Simulation summary

Q: What does vdW-DF2 give for orthorhombic Cs4AgBr3 in Cmmm, #65?
A: The cell volume V (Z = 2) is 807.9 Å³ and the volume per atom is 50.50 Å³.

Task: estimate the r2SCAN+rVV10 result for tetragonal CsRb2CdBr5 in I4/mcm, #140.
Answer: volume of the unit cell (36 atoms) 1300 Å³

Task: estimate the DFT (PBEsol) result for tetragonal NiSiP2 in P-4m2, #115.
Answer: volume of the conventional unit cell (4 atoms) 65.93 Å³ and volume per atom 16.48 Å³

Task: estimate the r2SCAN+U result for monoclinic Ca2LuWO6 in C2/m, #12.
Answer: unit cell volume 257.8 Å³, number of formula units Z 2 and volume per atom 12.89 Å³